{"compound": "melt-quenched amorphous Ge33.33O66.67", "system": "Ru(Ge), average over sites, Fermi level at the valence band maximum, relative to hcp Ru and Ge", "method": "DFT (r2SCAN)", "remark": "the same calculation in HSE06 failed its lab check; a learned potential made the glass", "formation energy (charge +2) [eV]": 1.92, "formation energy (charge +1) [eV]": 2.23, "formation energy (charge 0) [eV]": 3.88, "formation energy (charge -1) [eV]": 7.11, "formation energy (charge -2) [eV]": 11.62}
{"compound": "melt-quenched amorphous Hf16.67Si16.67O66.67", "system": "Fe(Si), site-averaged value, E_F = E_v, elemental references Fe (bcc, A2) and Si", "method": "DFT (r2SCAN)", "remark": "the same calculation in HSE06 failed its lab check; a learned potential made the glass", "formation energy (charge +1) [eV]": 5.22, "formation energy (charge 0) [eV]": 5.60, "formation energy (charge -1) [eV]": 6.90, "formation energy (charge -2) [eV]": 10.39, "formation energy (charge -3) [eV]": 15.00}